Computed values

Crystal & Space group & Case & Method & Result \\
\hline
zinc rhodium selenide ZnRh2Se4 & Fd-3m & at T = 600 K & r²SCAN & frequency at 50% cumulative lattice thermal conductivity for 100 nm grains 59 cm-1; frequency at 90% cumulative lattice thermal conductivity for 100 nm grains 150 cm-1 \\
cubic perovskite RbMgF3 & - & at T = 600 K & r²SCAN & frequency below which phonons contribute 50% of κ_L 96 cm-1; frequency below which phonons contribute 90% of κ_L 295 cm-1 \\